Simulation summary

TlErS2 (R-3m) by PBEsol, with the gap widened to HSE06's (remark: 4f levels left out) → ε∞ (scissor-corrected to the HSE06 gap) 6.7, static relative permittivity εr with the bandgap opened to match HSE06 29.5